DFT results

According to DFT (PBEsol), trigonal Na2LiMgB6C6 (#149) has an ωln of 62.9 meV, a clean-limit London penetration depth of 84 nm, a clean-limit coherence length of 15 nm, a relative spread of the superconducting gap Δk across the Fermi surface of 112 % and a twice the first moment of the Eliashberg function α²F(ω) of 4756 meV².